Simulation summary

| Formula | Theory | Remark | Result |
|---|---|---|---|
| Mg (0001) on rock salt-structured MgO (001) | r²SCAN+rVV10 | this method failed a lab check: a work of adhesion's change between two substrates | work of separation 0.430 J/m²; work of adhesion (at most twice the metal's surface energy) 0.431 J/m²; contact angle 110 degrees |
| Fm-3m Co2FeAl(100) on Pmc21 AlInN2(100) [wurtzite (11-20)] | r²SCAN+rVV10 | this method failed a lab check: work of separation | work of separation 2.37 J/m² |
| Pb (111) on rhombohedral trifluoride-structured AlF3 (01−12) | r²SCAN+rVV10 | this method failed a lab check: a work of adhesion's change between two substrates | work of separation 0.23 J/m²; work of adhesion (at most twice the metal's surface energy) 0.23 J/m²; contact angle 120 degrees |
| orthorhombic Ta3N5 (110)/hexagonal WSe2 (0001) interface | r²SCAN+rVV10 | - | work of separation 0.498 J/m²; shortest distance across 2.89 Å; interface dipole 0.586 eV |
| cubic TiN (100)/cubic YNiBi (100) interface | r²SCAN+rVV10 | this method failed a lab check: work of separation | work of separation 1.66 J/m² |
| Be (0001) on Zr-terminated 211 MAX-structured Zr2SnC (0001) | r²SCAN+rVV10 | this method failed its lab check | work of separation 4.00 J/m²; work of adhesion (at most twice the metal's surface energy) 3.99 J/m²; contact angle 0 degrees |
| Ni (001) on X2 oxyorthosilicate-structured Y2SiO5 (−111) | r²SCAN+rVV10 | this method failed a lab check: a work of adhesion's change between two substrates | work of separation 1.43 J/m²; work of adhesion (at most twice the metal's surface energy) 1.43 J/m²; contact angle 121 degrees |
| half-Heusler NdPdBi (110)/α-AlAsO4 (01-12) interface | r²SCAN+rVV10 | - | work of separation 1.88 J/m²; shortest distance across 2.29 Å; interface dipole -2.29 eV |
| hexagonal TaB2 (0001)/L10 MnPt (110) interface | r²SCAN+rVV10 | - | work of separation 5.06 J/m²; shortest distance across 2.66 Å; contact potential 0.33 eV |
| monoclinic YNbO4 (010)/cubic Si (110) interface, coincidence cell 2 | r²SCAN+rVV10 | - | work of separation 1.13 J/m²; shortest distance across 1.72 Å; interface dipole -1.18 eV |
| tetragonal CuGaTe2 (110)/vacancy-ordered double perovskite Cs2ZrCl6 (110) interface | r²SCAN+rVV10 | - | work of separation 0.12 J/m²; shortest distance across 3.44 Å; interface dipole 0.05 eV |
| tetragonal Ti5Se4 (110)/orthorhombic Ti3B4 (001) interface | r²SCAN+rVV10 | - | work of separation 2.10 J/m²; shortest distance across 2.44 Å; contact potential -0.26 eV |
| L12 VRh3 (110)/cubic TaN (100) interface | r²SCAN+rVV10 | - | work of separation 3.54 J/m²; shortest distance across 2.14 Å; contact potential 1.36 eV |
| Sr(001) on TaB(111) (CrB structure) | r²SCAN+rVV10 | - | work of separation 1.84 J/m²; work of adhesion (at most twice the metal's surface energy) 0.84 J/m²; contact angle 0 degrees; spacing 2.40 Å |
| Fm-3m ThO2(110) on Cmc21 ZrGeTe4(010) | r²SCAN+rVV10 | - | work of separation 0.360 J/m²; shortest distance across 3.32 Å; interface dipole -0.469 eV |
| Pm-3m ErMg(111) on P63/mmc Ti3SiC2(0001) | r²SCAN+rVV10 | - | work of separation 4.26 J/m²; shortest distance across 2.72 Å; contact potential -2.19 eV |
| Fm-3m Ir(111) on I4/mcm TiSb2(112) | r²SCAN+rVV10 | - | work of separation 3.38 J/m²; shortest distance across 2.59 Å; contact potential 1.09 eV |
| tetragonal Cu2CdGeSe4 (001)/tetragonal PbTiO3 (100) interface | r²SCAN+rVV10 | - | work of separation 0.77 J/m²; shortest distance across 1.94 Å; interface dipole 0.04 eV |
| orthorhombic PtSi (011)/tetragonal Sn (101) interface | r²SCAN+rVV10 | - | work of separation 1.55 J/m²; shortest distance across 2.63 Å; contact potential 0.809 eV |
| trigonal SrMg2As2 (0001)/cubic GaAs (110) interface | r²SCAN+rVV10 | - | work of separation 0.71 J/m²; shortest distance across 2.52 Å; interface dipole -1.23 eV |
| cubic NaCl (100)/cubic PtP2 (110) interface, coincidence cell 2 | r²SCAN+rVV10 | - | work of separation 0.343 J/m²; shortest distance across 2.63 Å; interface dipole -0.852 eV |
| orthorhombic P (010)/chalcopyrite CaGeN2 (001) interface | r²SCAN+rVV10 | - | work of separation 1.13 J/m²; shortest distance across 1.58 Å; interface dipole 1.02 eV |
| Fm-3m TaN(100) on I41/a BaAu2O4(101) | r²SCAN+rVV10 | this method failed a lab check: work of separation | work of separation 3.06 J/m² |
| C15 ScNi2 (111)/hexagonal AuSn (0001) interface | r²SCAN+rVV10 | - | work of separation 3.04 J/m²; shortest distance across 2.51 Å |